Simulation summary

Be2Sn2As3P in C2, Pm on Sn's site
functional: r²SCAN with HSE06 band edges
remark: 4f levels left out
(0/−) charge transition level above the VBM: 0.03 eV
(0/−) charge transition level below the CBM: 1.33 eV

BiInS3 in P21/m, no. 11, In vacancy
functional: r²SCAN+rVV10 with HSE06 band edges
remark: further charges may be stable
(3+/+) charge transition level above the VBM: 0.36 eV
(3+/+) charge transition level below the CBM: 1.61 eV
(+/3−) charge transition level above the VBM: 0.90 eV
(+/3−) charge transition level below the CBM: 1.06 eV

PZT 50/50 in R3m, no. 160, Mo-for-Pb substitution, crystallographic site 3a located at 0, 0, 0
functional: DD-RSH-CAM
(4+/3+) charge transition level above the VBM: 1.65 eV
(4+/3+) charge transition level below the CBM: 2.71 eV

O6ScY3 in R-3, no. 148, O vacancy, 18f (0.03, 0.21, 0.4)
functional: DD-RSH-CAM
remark: further charges may be stable
(2+/+) charge transition level above the VBM: 4.15 eV
(2+/+) charge transition level below the CBM: 3.39 eV
(+/0) charge transition level above the VBM: 5.24 eV
(+/0) charge transition level below the CBM: 2.30 eV
(0/−) charge transition level above the VBM: 6.87 eV
(0/−) charge transition level below the CBM: 0.67 eV

zirconium triselenide in P21/m, no. 11, F-for-Se substitution, at (0.74, 0.25, 0.45) on a 2e lattice site
functional: DD-RSH-CAM
remark: further charges may be stable
(+/0) charge transition level above the VBM: 1.06 eV
(+/0) charge transition level below the CBM: 0.04 eV

tellurium dioxide in Fdd2, no. 43, Mn-for-Te substitution
functional: HSE06 hybrid DFT
(−/2−) charge transition level above the VBM: 2.12 eV
(−/2−) charge transition level below the CBM: 2.28 eV

AsIn4P3 in Amm2, no. 38, interstitial H atom
functional: r²SCAN+rVV10 with HSE06 band edges
remark: further charges may be stable
(+/−) charge transition level above the VBM: 1.08 eV
(+/−) charge transition level below the CBM: 0.02 eV

β-gallia in C2/m, no. 12, Zn-for-Ga substitution adjacent to a Zn-for-Ga substitution
functional: PBE0
(0/−) charge transition level above the VBM: 1.71 eV
(−/2−) charge transition level above the VBM: 2.09 eV

Ba2N2Zn in I4/mmm, no. 139, N interstitial
functional: HSE06 hybrid DFT
(+/0) charge transition level above the VBM: 0.56 eV
(+/0) charge transition level below the CBM: 0.71 eV
(0/−) charge transition level above the VBM: 0.83 eV
(0/−) charge transition level below the CBM: 0.44 eV

Ba2GeP2 in P21/c, Ge vacancy
functional: r²SCAN+rVV10 with HSE06 band edges
(2+/+) charge transition level above the VBM: 0.47 eV
(2+/+) charge transition level below the CBM: 0.47 eV
(+/0) charge transition level above the VBM: 0.53 eV
(+/0) charge transition level below the CBM: 0.41 eV
(0/−) charge transition level above the VBM: 0.79 eV
(0/−) charge transition level below the CBM: 0.15 eV

melt-quenched amorphous LaAlO3, Ti-for-Al substitution, arithmetic mean over sites
functional: r2SCAN meta-GGA
remark: the same calculation in HSE06 failed its lab check; a learned potential made the glass
(+/0) charge transition level above the VBM: 2.95 eV
(0/−) charge transition level above the VBM: 3.87 eV

SrSc2O4 in Pnma, Sc vacancy, site 4c at 0.07 0.25 0.39
functional: r²SCAN with HSE06 band edges
remark: further charges may be stable
(2−/3−) charge transition level above the VBM: 1.97 eV
(2−/3−) charge transition level below the CBM: 3.18 eV

P2Te2O9 in Cc, C on O's site, site 4a at 0.07 0.09 0.17
functional: HSE06 hybrid DFT
remark: further charges may be stable
(−/2−) charge transition level above the VBM: 2.72 eV
(−/2−) charge transition level below the CBM: 2.35 eV

In6TeO12 in R-3, C on O's site, site 18f at 0.03 0.18 0.88
functional: r²SCAN with HSE06 band edges
remark: further charges may be stable
(+/0) charge transition level above the VBM: 2.86 eV
(+/0) charge transition level below the CBM: 0.01 eV

Cu2S3SeSnZn in P1, no. 1, Zn vacancy
functional: DD-RSH-CAM
(−/2−) charge transition level above the VBM: 1.00 eV
(−/2−) charge transition level below the CBM: 0.54 eV

brownmillerite barium indate, interstitial H atom
functional: DD-RSH-CAM
(+/−) charge transition level above the VBM: 2.97 eV
(+/−) charge transition level below the CBM: 0.29 eV

Mg3N4SiSr in I41/a, no. 88, interstitial H atom
functional: r²SCAN with HSE06 band edges
(+/−) charge transition level above the VBM: 2.77 eV
(+/−) charge transition level below the CBM: 0.99 eV

zirconium titanate in P2/c, no. 13, antisite Ti on the Zr sublattice
functional: r²SCAN with HSE06 band edges
(0/−) charge transition level above the VBM: 3.65 eV
(0/−) charge transition level below the CBM: 1.09 eV

aluminum tetraoxycarbide in Cmc21, no. 36, vanadium-for-Al substitution, crystallographic site 4a located at 0, 0.4, 0.08
functional: HSE06 hybrid DFT
(2+/+) charge transition level above the VBM: 0.41 eV
(2+/+) charge transition level below the CBM: 4.78 eV
(+/0) charge transition level above the VBM: 2.19 eV
(+/0) charge transition level below the CBM: 3.00 eV
(0/−) charge transition level above the VBM: 5.03 eV
(0/−) charge transition level below the CBM: 0.16 eV

BBa3O3P in P63/mmc, no. 194, Si-for-B substitution
functional: HSE06 hybrid DFT
(+/0) charge transition level above the VBM: 0.60 eV
(+/0) charge transition level below the CBM: 1.67 eV
(0/−) charge transition level above the VBM: 1.06 eV
(0/−) charge transition level below the CBM: 1.21 eV

amorphous HfO2, C on O's site, mean over sites
functional: HSE06 hybrid DFT
remark: this method failed its lab check; a learned potential made the glass; often metastable
(+/−) charge transition level above the VBM: 3.26 eV
(+/−) charge transition level below the CBM: 2.36 eV

Cu2HfSe3 in C2/m, no. 12, Cu interstitial
functional: r²SCAN with HSE06 band edges
(+/0) charge transition level above the VBM: 1.21 eV
(+/0) charge transition level below the CBM: 0.06 eV

GaAl3N4 in Pmn21, N on Al's site, site 2a at 0 0.83 0.5
functional: HSE06 hybrid DFT
(3−/4−) charge transition level above the VBM: 4.79 eV
(3−/4−) charge transition level below the CBM: 0.18 eV

Ag2MgS4Sn in I-4, no. 82, Sb-for-Sn substitution
functional: r²SCAN with HSE06 band edges
(+/0) charge transition level above the VBM: 1.16 eV
(+/0) charge transition level below the CBM: 0.77 eV
(0/−) charge transition level above the VBM: 1.68 eV
(0/−) charge transition level below the CBM: 0.25 eV